Computed values

Zn8RhGe6TaO24 (P-1) was studied in r²SCANh, where its cell volume V (Z = 1) equals 379.2 Å³.
Ni3Te4 (R-3m) was studied in HSE06 hybrid DFT, where its volume of the unit cell (hexagonal axes, 21 atoms) equals 420.8 Å³.
Within EAM (force field), Fe2Co3PtNi2 (Cmmm) is found to have a conventional cell volume of 182.6 Å³ and a number of formula units Z of 2.
EuMgAl3 (I-4m2) was studied in r2SCAN meta-GGA, where its cell volume V equals 222.6 Å³, its number of formula units Z equals 2 and its volume per atom equals 22.26 Å³.
Within r2SCAN meta-GGA, Tl7Te5 (C2/m) is found to have a volume of the unit cell of 885.1 Å³, a number of atoms in the cell of 24 and a volume per atom of 36.88 Å³.
U2W (I4/mmm) was studied in MACE-MPA-0 (machine-learned potential), where its volume of the unit cell (Z = 2) equals 116.3 Å³.
Within SevenNet-0 (machine-learned potential), Ni2Ga3 (P-3m1) is found to have a unit cell volume (5 atoms) of 70.56 Å³.
Hf2N2Se (P-3m1) was studied in DFT (PBEsol), where its conventional cell volume (Z = 1) equals 73.47 Å³.
Within DFT (PBEsol), InGaAl4P6 (C222) is found to have a conventional cell volume of 507.3 Å³, a number of formula units Z of 2 and a volume per atom of 21.14 Å³.
Within HSE06 hybrid DFT, SrPbCu2Sb2 (P-3m1) is found to have a unit cell volume (6 atoms) of 153.6 Å³ and a volume per atom of 25.61 Å³.
Mg3CuO4 (C2/m) was studied in MACE-MPA-0 (machine-learned potential), where its cell volume V equals 155.0 Å³ and its number of formula units Z equals 2.
brownmillerite Sr2Fe2O5 (Ima2) was studied in r²SCAN+U, where its conventional cell volume (36 atoms) equals 489.6 Å³.
AlSiP3 (Pnma) was studied in r2SCAN meta-GGA, where its unit cell volume (20 atoms) equals 355.8 Å³.
γ-TiAl (P4/mmm) was studied in DFT (PBEsol), where its unit cell volume equals 31.53 Å³ and its number of atoms in the cell equals 2.
Ag4SiGeS6 (Cm) was studied in MACE-MPA-0 (machine-learned potential), where its cell volume equals 536.2 Å³ and its number of atoms in the cell equals 24.
Within HSE06 hybrid DFT, Hf2RuAl3 (P6_3/mmc) is found to have a volume of the conventional unit cell (Z = 2) of 200.4 Å³ and a volume per atom of 16.70 Å³.
KAl2Ga (F-43m) was studied in r2SCAN meta-GGA, where its unit cell volume (Z = 4) equals 350.7 Å³.
Ca6HfSe2S6 (Fm-3m) was studied in PET-OMAD-S (machine-learned potential), where its cell volume equals 1454 Å³ and its number of atoms in the cell equals 60.
Within PBE+D3(BJ), Bi2Sb2Se3Te3 (Cm) is found to have a unit cell volume of 595.3 Å³ and a number of formula units Z of 2.
Nb4VSi (P4/mcc) was studied in DFT (PBEsol), where its volume of the conventional unit cell (Z = 2) equals 198.4 Å³ and its volume per atom equals 16.53 Å³.
Within PET-OMAD-S (machine-learned potential), Y4Ir7Ge6 (Im-3m) is found to have a conventional cell volume of 571.3 Å³, a number of atoms in the cell of 34 and a volume per atom of 16.80 Å³.
Co3In2 (P-3m1) was studied in DFT (PBE) (remark: not the ground state), where its unit cell volume (5 atoms) equals 80.44 Å³.
Within r²SCAN+SOC, MgGaAlSeS2Te (P1) is found to have a cell volume (7 atoms) of 179.1 Å³ and a volume per atom of 25.58 Å³.
Within HSE06 hybrid DFT, YZn2Al2 (Fmmm) is found to have a unit cell volume (Z = 4) of 369.8 Å³.